Computed values

hexagonal AuCaSb (P6_3mc, no. 186) by PBEsol → formation energy from the elements -0.84 eV atom⁻¹
orthorhombic CaScSi (Pnma, no. 62) by r2SCAN → formation energy from the elements -0.56 eV atom⁻¹